Simulation summary

We ran r2SCAN+rVV10 on C$_{19}$H$_{13}$NO [P-1] and found that its electron DOS effective mass is 11 m0, its conduction band effective density of states N$_c$ at room temperature is 8.7e+20 cm⁻³, its energy of the next conduction band above the lowest one is 0.19 eV, its valence-band hole effective mass is 16 m0, its DOS effective mass m*$_{DOS}$ (holes) is 11 m0 and its N$_v$ at room temperature is 8.6e+20 cm⁻³. When AlLaBaO$_4$ [P2$_1$2$_1$2$_1$] (at T = 300 K) is calculated with r²SCAN, the phononic part of the thermal conductivity is 2.2 W/(m·K), the isotopically pure κ$_{ph}$ is 2.2 W/(m·K), the lattice thermal conductivity at a crystallite size of 100 nm is 1.7 W/(m·K), the thermal diffusivity due to phonons is 1.0 mm²/s, the ρc_v is 2.20 MJ/(m³ K) and the heat-capacity-weighted anharmonic phonon linewidth as a percentage of frequency is 2.7. We ran GGA-PBEsol on Sc2InS [R-3m] and found that its bulk modulus is 82 GPa. We ran r2SCAN+rVV10 on amorphous Sn$_{0.73}$Zn$_{0.27}$O$_x$ (remark: a learned potential made the glass) and found that its density d is 6.40 g/cm³.